{"compound": "B1 BaTe", "system": "(110) in-plane biaxial strain of -1%", "method": "PBE+D3(BJ)", "calculated band gap [eV]": 1.37}
{"compound": "MgSiAs₂O₈", "space_group": "Amm2", "system": "using the MgSiP₂O₈ cell parameters", "method": "HSE06@PBE", "calculated band gap [eV]": 4.56}
{"compound": "LuAuGe", "space_group": "P6₃mc", "method": "PBEsol", "calculated band gap [eV]": 0.00}
{"compound": "Ca2Pb", "space_group": "Pnma", "measured": "band gap = 0.45 eV (approximate)", "method": "HSE06", "calculated band gap [eV]": 0.37}